Simulation summary

Compound & Symmetry & Functional & Distance to the convex hull [meV/atom] & E_coh per atom [eV atom⁻¹] & Electronic density of states at the Fermi level N(EF) [per eV per atom] & Bare electronic specific heat coefficient γ [mJ/(mol K²)] & Density [g cm⁻³] \\
\hline
La2Rh6P & Fm-3m, no. 225 & DFT-r2SCAN & 0.0 & 5.67 & 0.92 & 19.44 & 9.91 \\